Computed values

## cesium potassium iron chloride (CsK2FeCl5) (I4/mcm)
HSE06 results
computed Eg (direct): 3.69 eV

## platinum iridium telluride (PtIrTe6) (R-3)
r²SCAN+rVV10 results
Pt 5d projected DOS at the Fermi level (states/eV per Pt atom): 0.14
Ir 5d projected DOS at the Fermi level (states/eV per Ir atom): 0.25
Te 5s projected DOS at the Fermi level (states/eV per Te atom): 0.021
Te 5p projected DOS at the Fermi level (states/eV per Te atom): 0.37